Simulation summary

DFT-r2SCAN predicts that the LaNi2In (101) surface (Pmma, #51) (Ni termination above In) has a workfunction of 4.19 eV.
DFT-r2SCAN predicts that GeV4Se4S4 (F-43m) has a highest spin moment in any atom-centred sphere of 1.37 μB and an energy difference E_non-AM − E_AM between the most stable non-altermagnetic and altermagnetic orders of -9.4 meV per magnetic atom.
r2SCAN with spin–orbit coupling predicts that free holes in Ba2LuNbO6 (Fm-3m, #225) has a Seebeck coefficient α for a doping density of 1e+18/cm³ at 900 K of 855 μV/K, a Seebeck coefficient α for a doping density of 1e+19/cm³ at 900 K of 657 μV/K, a Seebeck coefficient α for a doping density of 1e+20/cm³ at 900 K of 459 μV/K and a Seebeck coefficient α for a doping density of 1e+21/cm³ at 900 K of 264 μV/K.
r2SCAN with HSE06 band edges predicts that a Sr3Ca gate electrode on a-HfO2 (remark: a learned potential made the glass; doubtful) has a Φ_Bp of 4.636 eV.